MACE-MPA-0 (machine-learned potential) gives Rh4As4SO3 (space group Cm) a unit cell volume (Z = 2) of 372.0 Å³.
MACE-MPA-0 (machine-learned potential) predicts that orthorhombic Nb3Fe3Ni3InGa2 (space group #44) has a unit cell volume of 330.8 Å³ and a number of formula units Z of 2.
DFT-PBEsol gives BaPdSe2O6 (space group C2/c) a unit cell volume (Z = 4) of 674.9 Å³.
PET-OMat-S (machine-learned potential) gives V2B3 (space group Cmcm) a unit cell volume (20 atoms) of 167.0 Å³ and a volume per atom of 8.350 Å³.